Simulation summary

La3CoAlS7 in #173 by r²SCAN -> electron density-of-states effective mass 9.0 m0, effective conduction band density of states (300 K) 6.7e+20 per cm³, energy separation to the next conduction band of the same spin 0.52 eV, hole effective mass 6.3 m0, density-of-states mass m_d* for holes 6.0 m0, valence-band effective DOS at 300 K 3.7e+20 per cm³
Pd2Ga in Pnma by r²SCAN -> mass density 10.71 g/cc, signed distance to the hull of all other phases (positive above) -35 meV atom⁻¹, atomization energy per atom 4.32 eV/atom, Fermi-level density of states 0.40 per eV per atom
PtAuAgIn in #131 by PBEsol -> lowest optical phonon frequency at Γ (imaginary shown as negative) 61.47 cm⁻¹, ab-plane electron-phonon resistivity at 300 K 9.629 μΩ cm, phonon contribution to the c-axis resistivity at 300 K 8.486 μΩ cm, λ_ep 0.335, electron MFP at 300 K 11.01 nm
CeTiSbO6 in P312 by HSE06 -> maximum absolute site-projected moment within Ce spheres 0.95 μB
Sr3NdTi4O12 in #6 by HSE06 (remark: 4f moments left out) -> maximum absolute site-projected moment within Ti spheres 0.18 μB
Ca3Pd9AuB2 in P-3m1 by r²SCAN -> plasma frequency ω_p 3.52 eV, square root of the mean-square Fermi velocity 5.57 ×10⁵ m/s, ρ_0λ product 23.0 ×10⁻¹⁶ Ω m², smallest principal plasma frequency 3.01 eV, largest principal plasma frequency 4.37 eV, ρ_0λ along the best axis 15.4 ×10⁻¹⁶ Ω m²
BaAg2GeSe2S2 in #5 by r2SCAN+rVV10 and r2SCAN (remark: signs depend on the cell's orientation) -> piezoelectric matrix element d34 (strain-charge form) 0.6 pC/N, piezoelectric matrix element d36 (strain-charge form) -2.1 pC/N
Sc2Zr5In in #38 by r²SCAN -> formation enthalpy -0.09 eV/atom
La2PtAl in #38 by r²SCAN -> total spin moment M_spin with spin–orbit coupling (SOC) 0.43 μB per formula unit
Ti3HfSSe7 in #8 by HSE06 (remark: doubtful: it includes the strain energy of another functional's geometry) -> formation enthalpy -1.36 eV/atom
3R-WSe2 in R3m, As on Se's site, site 3a at 0 0 0.25 by HSE06 -> (0/−1) CTL above the VBM 0.09 eV, (0/−1) CTL below the CBM 1.45 eV
MnAu6Sn in #12 by r²SCAN -> manganese 3d density of states at the Fermi energy per eV per manganese atom 0.27, gold 5d density of states at the Fermi energy per eV per gold atom 0.076, tin 5s density of states at the Fermi energy per eV per tin atom 0.083, tin 5p density of states at the Fermi energy per eV per tin atom 0.52